First-principles data

InBr (space group Cmcm), on the lattice of InI
functional: PBEsol
conduction-band effective mass: 0.25 m_0

hcp Ru (space group P63/mmc), at 1.5 GPa
functional: EAM (force field)
remark: without LO-TO splitting
maximum zone-center phonon frequency (no LO-TO splitting): 315 cm⁻¹